Simulation summary

Task: estimate the r²SCAN+rVV10 result for Rb2TiI4F2 (C2/m).
Answer: main component V$_{zz}$ of the EFG tensor at F 2.10 ×10²¹ V/m² and asymmetry parameter η of the F EFG tensor 0.05

Task: estimate the HSE06 with spin–orbit coupling result for holes in BaZnS2 (Pnma).
Answer: Seebeck coefficient at 900 K and a carrier concentration of 1e+18 cm⁻³ 670 μV K⁻¹, Seebeck coefficient at 900 K and a carrier concentration of 1e+19 cm⁻³ 472 μV K⁻¹, Seebeck coefficient at 900 K and a carrier concentration of 1e+20 cm⁻³ 278 μV K⁻¹ and Seebeck coefficient at 900 K and a carrier concentration of 1e+21 cm⁻³ 110 μV K⁻¹

Q: What does r²SCAN+U give for monoclinic SrNiRu$_{2}$O$_{8}$ (No. 12)?
A: The m$_{e}$* along b is 2.2 m₀ and the electron effective mass m$_{e}$* along the a direction is 3.7 m₀.

Q: What does r2SCAN give for Se substituting for O (Se$_\text{O}$) (next to 2 Al and 1 Ti) in pseudobrookite-type Al$_{2}$TiO$_{5}$ (1 in 30)?
A: The substitution energy is 5.9 eV.

Q: What does r2SCAN give for the (331) face of cubic MnFeCoRh (No. 216)?
A: The E$_{surf}$ is 2.5 J/m².

Q: What does r2SCAN give for NiPdIn2 (Fm-3m)?
A: The n(In 5p) per atom summed over filled states is 2.2 and the indium 5p band centre (filled states only, Fermi level at zero) is -4.02 eV.

Task: estimate the r2SCAN result for cubic Yb (No. 225).
Answer: density of states at the Fermi level 0.75 per eV per atom

Task: estimate the r2SCAN result for Sc2NiSn2 (C2/m).
Answer: Fermi-level DOS projected onto Sc 3d orbitals (per eV per Sc atom) 1.20, Fermi-level DOS projected onto Ni 3d orbitals (per eV per Ni atom) 0.54, Fermi-level DOS projected onto Sn 5s orbitals (per eV per Sn atom) 0.025 and Fermi-level DOS projected onto Sn 5p orbitals (per eV per Sn atom) 0.28